Computed values

Ti4Nb2In3 in C2/m
functional: r²SCAN
nearest-neighbour spacing d(Nb–Nb): 2.76 Å
nearest-neighbour spacing d(Ti–Ti): 2.81 Å
nearest-neighbour Ti–In distance: 2.89 Å

LiGaW2O8 in P2/c, p-type carriers
functional: HSE06 + SOC
absolute Seebeck coefficient S(T = 600 K) at doping level N = 1e+18 cm⁻³: 831 μV/K
absolute Seebeck coefficient S(T = 600 K) at doping level N = 1e+19 cm⁻³: 633 μV/K
absolute Seebeck coefficient S(T = 600 K) at doping level N = 1e+20 cm⁻³: 435 μV/K
absolute Seebeck coefficient S(T = 600 K) at doping level N = 1e+21 cm⁻³: 238 μV/K

amorphous Si22Se68S10
functional: r2SCAN with HSE06's shift
remark: a learned potential made the glass
n at 1550 nm: 2.193

CmAtO5 in C2/c
functional: r²SCAN
Cm 6d PDOS per atom integrated over occupied states: 1.2
mean energy of the occupied curium 6d states measured from EF: -2.90 eV
Cm 5f PDOS per atom integrated over occupied states: 7.0
mean energy of the occupied curium 5f states measured from EF: -1.03 eV
occupation n_6p per At atom: 1.5
normalized first moment of the occupied At 6p projected density of states about EF: -5.84 eV

TiPdIn in P6_3/mmc
functional: r²SCAN
g(EF): 0.61 per eV per atom

Ba4SrSn5O15 in R-3m
functional: r²SCAN
modulus of elasticity in shear: 102 GPa
E-modulus: 253 GPa
Poisson's ratio (μ): 0.24
density: 7.00 g/cm^3
bulk modulus under hydrostatic loading: 160 GPa
AU: 0.00

MoO3 in R3c, temperature: 300 K
functional: r²SCAN
κph: 5.5 W/(m·K)
kL (no isotope scattering): 5.5 W/(m·K)
lattice thermal conductivity at a crystallite size of 100 nm: 4.6 W/(m·K)
thermal diffusivity of the lattice: 2.5 mm²/s
CV: 2.23 MJ/(m³ K)
anharmonic phonon linewidth as a percentage of phonon frequency (weighted by heat capacity): 2.3

Na2U3S8 in C2/m
functional: r2SCAN+rVV10
formation energy: -1.55 eV/atom

Zn2WO4 in C2/c, temperature: 300 K
functional: r2SCAN+U
median vg (heat carriers, highest-κ direction): 2.4 km/s
median phonon lifetime (heat-carrying modes, κ_max direction): 4.4 ps

YBiO4 in I4_1/a
functional: r²SCAN
wavenumber of the most intense infrared band: 566 cm^-1
IIR of the strongest band: 1254 km/mol
total intensity of the IR-active modes: 4653 km/mol
frequency of the highest polar LO mode: 651 cm^-1

BiOBr/SiH vdW heterojunction
functional: r2SCAN+rVV10 with HSE06 band edges
CBM of BiOBr relative to SiH: -2.33 eV

Ag2Cr2USe6 in C2/m
functional: r²SCAN
total magnetic moment per atom: 0.73 μB per atom

BaAg3Al5 in Cmcm
functional: r²SCAN
plasma frequency ωp: 3.92 eV
Fermi velocity vF (rms): 6.24 ×10⁵ m/s
bulk resistivity × electron mean free path: 21.1 ×10⁻¹⁶ Ω m²
lowest plasma frequency ωp: 3.16 eV
largest principal value of ωp: 4.93 eV
ρ × λ (best axis): 14.0 ×10⁻¹⁶ Ω m²

MnF3 in P-1
functional: r2SCAN + SOC
magnetic anisotropy constant K: 0.43 MJ/m³
MAE: 0.14 meV per magnetic atom
magnetocrystalline anisotropy field μ₀H_A: 1.2 T
hardness parameter κ: 0.82
theoretical limit of the magnetic energy product (BH)_max: 160 kJ/m³
net spin magnetization: 0.90 T

Cd4Te3Se in P-43m, N on the Te site, at the defect's most favorable μ limit
functional: r2SCAN+rVV10 with HSE06 band edges
defect formation energy ΔHD,q (q = 0, EF = EV): 3.49 eV
defect formation energy ΔHD,q (q = -1, EF = EV): 3.57 eV

AlAs0.5625Sb0.4375/In0.75Ga0.25As interface, pseudomorphic on InP(001)
functional: HSE06 + SOC
CBM of In0.75Ga0.25As relative to AlAs0.5625Sb0.4375: -0.960 eV
VBM of AlAs0.5625Sb0.4375 relative to In0.75Ga0.25As: -0.144 eV
computed band gap of AlAs0.5625Sb0.4375: 1.553 eV
computed band gap of In0.75Ga0.25As: 0.448 eV

Ba3Ni2Zn4 in C2/m
functional: r²SCAN
imaginary part of the interband dielectric function at 0.5 eV: 67
imaginary part of the interband dielectric function at 0.75 eV: 44
imaginary part of the interband dielectric function at 1 eV: 29
imaginary part of the interband dielectric function at 1.25 eV: 24
imaginary part of the interband dielectric function at 1.5 eV: 20
imaginary part of the interband dielectric function at 2 eV: 14

amorphous Si46H35N19 at 1.956 g/cm³
functional: r2SCAN+rVV10
remark: a learned potential made the glass
electronic contribution to the dielectric constant: 6.25
static dielectric constant (electronic + ionic): 8.28

SrCuScSe2S in Cmcm
functional: r2SCAN + SOC
remark: The undoped crystal's own electrons and holes change the coefficient by 10 μV/K or more up to 10¹⁸ per cm³ at 900 K, and the second set's often at heavier doping and lower temperature too. Those values hang on the gap, and on giving electrons and holes the same relaxation time. r2SCAN usually makes a gap too narrow. HSE06 gives these bands a gap of 1.57 eV
600 K conductivity-to-relaxation-time ratio (undoped): 0.00038 ×10¹⁸ per Ω m s
900 K conductivity-to-relaxation-time ratio (undoped): 0.016 ×10¹⁸ per Ω m s

V4Se4Br3Cl in Cm
functional: HSE06+D3(BJ)
harmonic mean of the directional hole effective masses: 0.843 m0
largest atomic spin magnetic moment: 2.022 Bohr magnetons

Cd2Ge2AsP3 in C2
functional: DD-r2SCANH with spin-orbit coupling
computed Eg: 1.43 eV

Sr2GdOsO6 in P2_1/c
functional: r²SCAN
mean local plus induced spin moment per Gd atom: 6.97 Bohr magnetons
mean local plus induced spin moment per Os atom: 2.87 Bohr magnetons

27R-SiC, -1.5% [1-100] uniaxial strain
functional: r2SCAN0
computed Eg: 3.75 eV
experiment: unstrained SiC (hexagonal, P63mc): band gap = 3.26 eV

SrAg2GeS4 in Ama2
functional: HSE
computed Eg: 2.04 eV
experiment: SrAg2GeS4 (tetragonal): band gap = 1.73 eV